Computed values

| Formula | Symmetry | Theory | Result |
|---|---|---|---|
| NiAs-type MoN | P6$_{3}$/mmc, #194 | vdW-DF-C09 | unit cell volume (4 atoms) 40.03 Å³; volume per atom 10.01 Å³ |
| ZrGaSe | P4/nmm, #129 | DFT-r2SCAN | unit cell volume 116.4 Å³; number of atoms in the cell 6; volume per atom 19.40 Å³ |